DD-RSH-CAM predicts that lithium replacing strontium in orthorhombic SrIn2Se4 (Fddd) (site 16f at 0.12 0.37 0.12) (remark: further charges may be stable) has a charge-state transition level (0/-) referenced to the VBM of 0.55 eV and a charge-state transition level (0/-) under the CBM of 2.47 eV.

HSE06 gives Sb on Al's site in Al8SbAs7 (F-43m) (site 16e at 0.62 0.62 0.62) (remark: further charges may be stable) a charge-state transition level (2+/+) referenced to the VBM of 0.64 eV, a charge-state transition level (2+/+) under the CBM of 1.06 eV, a charge-state transition level (+/0) referenced to the VBM of 1.08 eV and a charge-state transition level (+/0) under the CBM of 0.61 eV.

HSE06 gives Mg on Li's site in Li3BS3 (Pnma) (site 4c at 0.0 0.25 0.05) (remark: further charges may be stable) a charge-state transition level (+/0) referenced to the VBM of 3.38 eV and a charge-state transition level (+/0) under the CBM of 0.76 eV.

HSE06 gives a missing bismuth atom in orthorhombic Ca2BiVO6 (Cmc21) a charge-state transition level (2+/+) referenced to the VBM of 0.44 eV, a charge-state transition level (2+/+) under the CBM of 3.76 eV, a charge-state transition level (+/0) referenced to the VBM of 1.19 eV, a charge-state transition level (+/0) under the CBM of 3.01 eV, a charge-state transition level (2-/3-) referenced to the VBM of 1.85 eV and a charge-state transition level (2-/3-) under the CBM of 2.35 eV.

r²SCAN+rVV10 with HSE06 band edges gives a sulfur-on-tin antisite in 4H-stannic sulfide (remark: further charges may be stable) a charge-state transition level (+/0) referenced to the VBM of 0.30 eV and a charge-state transition level (+/0) under the CBM of 1.85 eV.

HSE06 predicts that sulfur replacing oxygen in monoclinic scandium dioxide (C2/m) (site 4i at 0.4 0 0.55) has a charge-state transition level (3+/2+) referenced to the VBM of 0.27 eV, a charge-state transition level (3+/2+) under the CBM of 5.04 eV, a charge-state transition level (2+/0) referenced to the VBM of 1.61 eV and a charge-state transition level (2+/0) under the CBM of 3.70 eV.

r²SCAN+rVV10 with HSE06 band edges predicts that Se on As's site in anorpiment (As2S3) (P-1) (site 2i at 0.06 0.14 0.33) has a charge-state transition level (+/0) referenced to the VBM of 1.04 eV, a charge-state transition level (+/0) under the CBM of 1.60 eV, a charge-state transition level (0/-) referenced to the VBM of 1.24 eV and a charge-state transition level (0/-) under the CBM of 1.40 eV.

HSE06 predicts that magnesium replacing gallium in rhombohedral InGaO3 (R-3) (remark: further charges may be stable) has a charge-state transition level (+/0) referenced to the VBM of 0.09 eV, a charge-state transition level (+/0) under the CBM of 3.33 eV, a charge-state transition level (0/-) referenced to the VBM of 0.61 eV and a charge-state transition level (0/-) under the CBM of 2.81 eV.

r²SCAN+rVV10 with HSE06 band edges gives oxygen replacing antimony in wurtzite indium monoantimonide (P63mc) (remark: further charges may be stable) a charge-state transition level (0/-) referenced to the VBM of 0.27 eV and a charge-state transition level (0/-) under the CBM of 0.10 eV.

HSE06 gives a native oxygen interstitial in wollastonite-2M (monocalcium silicate) a charge-state transition level (2+/+) referenced to the VBM of 0.55 eV, a charge-state transition level (2+/+) under the CBM of 6.16 eV, a charge-state transition level (+/0) referenced to the VBM of 1.25 eV, a charge-state transition level (+/0) under the CBM of 5.46 eV, a charge-state transition level (0/-) referenced to the VBM of 3.35 eV and a charge-state transition level (0/-) under the CBM of 3.36 eV.

PBE0 gives Mg on Ge's site in α-quartz GeO2 (P3121) (remark: the host may rearrange around Mg_Ge(+1); the host may rearrange around Mg_Ge(+2)) a charge-state transition level (2+/+) referenced to the VBM of 1.10 eV.

HSE06 predicts that H on O's site in Pb2ZrTiO6 (R3m) (site 9b at 0.17 0.83 0.29) has a charge-state transition level (+/0) referenced to the VBM of 3.06 eV and a charge-state transition level (+/0) under the CBM of 0.85 eV.

HSE06 gives zinc replacing silicon in Hf18.18Si18.18N18.18O45.45 glass (at.%) (mean over sites) (remark: this method failed its lab check in oxides; a learned potential made the glass) a charge-state transition level (0/-) referenced to the VBM of 1.36 eV, a charge-state transition level (0/-) under the CBM of 3.02 eV, a charge-state transition level (-/2-) referenced to the VBM of 1.41 eV, a charge-state transition level (-/2-) under the CBM of 2.98 eV, a charge-state transition level (0/2-) referenced to the VBM of 1.38 eV and a charge-state transition level (0/2-) under the CBM of 3.00 eV.

HSE06 predicts that boron replacing magnesium paired with scandium replacing magnesium in periclase (magnesium monoxide) has a charge-state transition level (2+/+) referenced to the VBM of 5.35 eV, a charge-state transition level (2+/+) under the CBM of 1.19 eV, a charge-state transition level (+/0) referenced to the VBM of 5.77 eV, a charge-state transition level (+/0) under the CBM of 0.77 eV, a charge-state transition level (0/-) referenced to the VBM of 5.86 eV and a charge-state transition level (0/-) under the CBM of 0.68 eV.

HSE06 predicts that interstitial H in ZnP2S6 (C2/c) has a charge-state transition level (+/-) referenced to the VBM of 1.39 eV and a charge-state transition level (+/-) under the CBM of 1.66 eV.

DD-RSH-CAM gives a hydrogen interstitial in wolframite-type gallium orthotantalate (remark: further charges may be stable) a charge-state transition level (+/0) referenced to the VBM of 5.55 eV, a charge-state transition level (+/0) under the CBM of 0.81 eV, a charge-state transition level (0/-) referenced to the VBM of 5.95 eV and a charge-state transition level (0/-) under the CBM of 0.40 eV.